Simulation summary

compound & theory & conduction-band offset (MgSe minus Zn$_{0.5}$Cd$_{0.5}$Se) [eV] & valence-band offset (Zn$_{0.5}$Cd$_{0.5}$Se minus MgSe) [eV] & calculated band gap E$_{g}$ of Zn$_{0.5}$Cd$_{0.5}$Se [eV] & calculated band gap E$_{g}$ of MgSe [eV] \\
\hline
interface of ZnCdSe (Zn content 50%) with MgSe, pseudomorphic on InP(001) & HSE06 + SOC & 0.932 & 0.841 & 1.751 & 3.524 \\